Calculated properties

Sr2(OH)2IBr (space group Cm); r2SCAN; energy above the hull (EAH): 10 meV per atom; E_coh: 4.18 eV per atom; ρ: 3.82 g/cc; formation energy E_f calculated with spin–orbit coupling (SOC): -2.107 eV per atom
TlCu2ZrCl8 (space group P-1); r2SCAN+rVV10; energy above the hull (EAH): 37 meV per atom; E_coh: 3.67 eV per atom; ρ: 3.81 g/cc; formation energy E_f calculated with spin–orbit coupling (SOC): -1.393 eV per atom
C11H12O4 (space group Cc); r2SCAN+rVV10; energy above the hull (EAH): 227 meV per atom; E_coh: 4.90 eV per atom; ρ: 1.55 g/cc
HgInGaSe4 (space group I-4); r2SCAN+rVV10; energy above the hull (EAH): 0.0 meV per atom; E_coh: 3.05 eV per atom; ρ: 6.22 g/cc; formation energy E_f calculated with spin–orbit coupling (SOC): -0.593 eV per atom
BaAgP (space group P-6m2); r2SCAN+rVV10; energy above the hull (EAH): 21 meV per atom; E_coh: 3.85 eV per atom; ρ: 5.93 g/cc
CaCuMg14O16 (space group Pmmm); r2SCAN+U; energy above the hull (EAH): 50 meV per atom; ρ: 3.77 g/cc
BaLaInSe4 (space group P21/m); r2SCAN+rVV10; energy above the hull (EAH): 76 meV per atom; E_coh: 4.59 eV per atom; ρ: 5.50 g/cc
MgP2 (space group P43212); r2SCAN; energy above the hull (EAH): 60 meV per atom; E_coh: 3.31 eV per atom; ρ: 2.07 g/cc
BaScS2F (space group P4/mmm); r2SCAN; energy above the hull (EAH): 0.0 meV per atom; E_coh: 5.47 eV per atom; ρ: 4.07 g/cc
Na2Rh2TiO6 (space group C2/m); r2SCAN; energy above the hull (EAH): 28 meV per atom; E_coh: 5.03 eV per atom; ρ: 5.16 g/cc
gold(I) fluoride (AuF) (space group I41/amd); r2SCAN; energy above the hull (EAH): 164 meV per atom; E_coh: 2.77 eV per atom; ρ: 9.27 g/cc; formation energy E_f calculated with spin–orbit coupling (SOC): -0.600 eV per atom
Mn4(C2O4)(PO4)2·2H2O (space group P21/c); r2SCAN+U+rVV10; energy above the hull (EAH): 39 meV per atom; ρ: 2.98 g/cc
Na3MnRh3S8 (space group R-3m); r2SCAN; energy above the hull (EAH): 13 meV per atom; E_coh: 4.00 eV per atom; ρ: 4.08 g/cc
BaCu2F6 (space group P21/m); r2SCAN; energy above the hull (EAH): 30 meV per atom; E_coh: 4.29 eV per atom; ρ: 4.75 g/cc
Dy(OH)2Cl (space group P21/m); r2SCAN+rVV10 (remark: 4f levels left out); energy above the hull (EAH): 0.0 meV per atom; ρ: 5.58 g/cc
VCoAs (space group Pnma); r2SCAN; energy above the hull (EAH): 0.0 meV per atom; E_coh: 4.53 eV per atom; ρ: 7.95 g/cc